When Au3Sr2Ge (R-3m) (+1.5% biaxial strain in the (0001) plane, other dimensions held) is calculated with HISS, the lowest optical phonon at the zone centre (negative if imaginary) is 22.61 cm⁻¹.

We ran r2SCAN + SOC on p-type transport in benitoite-type MgKP3O9 and found that its Seebeck coefficient at 600 K (doping 1e+18 per cm³) is 764 μV/K, its Seebeck coefficient at 600 K (doping 1e+19 per cm³) is 565 μV/K, its Seebeck coefficient at 600 K (doping 1e+20 per cm³) is 367 μV/K and its Seebeck coefficient at 600 K (doping 1e+21 per cm³) is 169 μV/K.

When K2SrPa2O7 (I4/mmm) is calculated with r2SCAN + SOC, the valence spin splitting is 0.00 meV, the valence spin splitting coefficient α is 0.00 eV Å, the conduction spin splitting is 0.00 meV and the conduction spin splitting coefficient α is 0.00 eV Å.

We ran r2SCAN + SOC on conduction electrons in stannite SnCdCu2Se4 (I-42m) (remark: The undoped crystal's own electrons and holes change the coefficient by 10 μV/K or more up to 10¹⁸ per cm³ at 300 K, up to 10¹⁹ at 600 K and up to 10¹⁹ at 900 K, and the second set's often at heavier doping and lower temperature too. Those values hang on the gap, and on giving electrons and holes the same relaxation time. r2SCAN can close a real gap) and found that its highest power factor over relaxation time (300 K) is 1.8 ×10¹⁰ W/(m K² s), its highest power factor over relaxation time (600 K) is 7.2 ×10¹⁰ W/(m K² s) and its highest power factor over relaxation time (900 K) is 15 ×10¹⁰ W/(m K² s).

When K3NaU2Se6 (C2/m) is calculated with r2SCAN+rVV10, the states at the Fermi level per eV per atom of its element (U 6d) is 0.052, the states at the Fermi level per eV per atom of its element (U 5f) is 0.85 and the states at the Fermi level per eV per atom of its element (Se 4p) is 0.041.

We ran r2SCAN on Sn4IrMg (I4/mcm) and found that its states at Fermi level with spin-orbit coupling is 0.41 per eV per atom.

We ran an optimally tuned hybrid (PBE-based, with a spin-orbit correction) on Ba2WO5 (P1) and found that its calculated excess of the least direct gap over the band gap, by the optimally tuned hybrid is 0.14 eV.

We ran PBEsol+DMFT on ZnV2Te4 (C2/m) and found that its largest lasting moment of a d shell in the paramagnet is 2.317 μB and its largest instantaneous moment of a d shell is 2.744 μB.

We ran r2SCAN on Ca4Ir7As6 (Im-3m) and found that its nearest neighbours (Ir–As) is 2.56 Å and its nearest neighbours (Ca–Ir) is 2.95 Å.

When CaAs2O6 (P-31m) is calculated with r2SCAN, the volume is 11.5 Å³ per atom.

We ran r2SCAN on the (110) surface of CoPt3 (Pm-3m) (ending in half a plane of CoPt over 2 Pt) and found that its moment within spheres of topmost atoms (Co) is 2.25 μB and its moment within spheres of topmost atoms (Pt) is 0.26 μB.

We ran r2SCAN + SOC on electrons in Ba3Ga3NbSi2O14 (P321) and found that its Seebeck coefficient at 900 K (doping 1e+18 per cm³) is -741 μV/K, its Seebeck coefficient at 900 K (doping 1e+19 per cm³) is -543 μV/K, its Seebeck coefficient at 900 K (doping 1e+20 per cm³) is -345 μV/K and its Seebeck coefficient at 900 K (doping 1e+21 per cm³) is -151 μV/K.